Simulation summary

Formula & Space group & Method & Remark & Result \\
\hline
HfCuCsSe₃ & Cmcm, orthorhombic & r²SCAN & - & net magnetic moment 0.00 μB/formula unit \\
Pt6In2B & Fm-3m & GGA-PBEsol & - & total spin moment per formula unit 0.00 μB \\
Hf₂CN & P4/mmm, tetragonal & r²SCAN & - & total magnetic moment 0.00 μB/formula unit \\
NiBe2 & Fd-3m & r²SCAN & - & magnetic moment per formula unit 0.00 μB \\
RhAg₂TlF₆ & R3̄, rhombohedral & r²SCAN & - & total spin moment 0.00 μB per formula unit \\
Sc₂CSe & R3̄m, rhombohedral & HSE & - & total magnetic moment 0.00 μB/formula unit \\
PtCa₃Ba & Pm3̄m, cubic & r²SCAN & - & total spin moment 0.51 μB per formula unit \\
Al₄CoPt₂ & P4/mmm, tetragonal & GGA-PBEsol & another spin order may be lower & magnetic moment 1.1 μB per formula unit \\
ThTi2O6 & C2/m & GGA-PBEsol & - & net magnetic moment 0.00 μB per formula unit \\
InNp2Cl8 & C2/m & r²SCAN+rVV10 & - & magnetic moment 7.00 μB/formula unit \\
FeZrF6 & Immm & r²SCAN+U & - & total magnetic moment per formula unit 0.00 μB \\
Ta₃Te₄ & P6₃/m, hexagonal & r²SCAN+rVV10 & - & magnetic moment per formula unit 0.00 μB \\
CuLiK₃SiAs₃ & P2₁/m, monoclinic & r²SCAN+rVV10 & - & total spin moment 0.00 μB/formula unit \\
Cr₂TaS₆ & P3̄1m, trigonal & r²SCAN+D3(BJ) & another spin order may be lower & net magnetic moment 5.08 μB per formula unit \\
MgCrN2 & Pna21 & r²SCAN & - & total spin moment 2.0 μB/formula unit \\
VSrSi₃O₉ & P6̄c2, hexagonal & PBE+U & - & total spin moment 0.00 μB/formula unit \\
Cr5ReB3 & Ima2 & r²SCAN & - & net magnetic moment per formula unit 0.25 μB \\
zirconium dichloride & R3m, rhombohedral & GGA-PBE & - & magnetic moment per formula unit 0.00 μB \\
LiMn2GeO6 & P-1 & r²SCAN+U & - & magnetic moment 0.00 μB/formula unit \\
AlCsTe₂ & I4/mcm, tetragonal & r²SCAN+rVV10 & - & magnetic moment 0.00 μB per formula unit \\
Rh₂NbB₂ & Cc, monoclinic & r²SCAN & - & magnetic moment 0.00 μB per formula unit \\
BaSrHgTe3 & Pnma & r²SCAN+rVV10 & - & net moment 0.00 μB/formula unit \\
GaRh₆Mn₅ & Immm, orthorhombic & r²SCAN & - & total magnetic moment 0.00 μB/formula unit \\
BiNa₃Sb₂Se₆ & P1̄, triclinic & r²SCAN & - & net magnetic moment 0.00 μB per formula unit \\
Co₂V & Immm, orthorhombic & PBEsol+SOC & another spin order may be lower & net moment per formula unit 1.24 μB \\
VZrHfSe₆ & R3, rhombohedral & optB88-vdW & another spin order may be lower & net moment 1.12 μB/formula unit \\
Ni3Bi2S2 & P1 & r²SCAN+rVV10 & - & magnetic moment 0.00 μB per formula unit \\
PtLu₃ & Pnma, orthorhombic & r²SCAN & the magnetic order is undecided & net magnetic moment 0.2 μB/formula unit \\
CrZnN₂ & I4̄2d, tetragonal & r²SCAN & - & magnetic moment 2.0 μB/formula unit \\
MoIr2B2 & P63/mmc & r²SCAN & - & total spin moment 0.00 μB per formula unit \\
vanadium tetrafluoride & Pmna, orthorhombic & r²SCAN+rVV10 & - & net moment 0.00 μB per formula unit \\
Hf3Nb2Cr3N8 & Pm & r²SCAN & another spin order may be lower & magnetic moment per formula unit 6.94 μB \\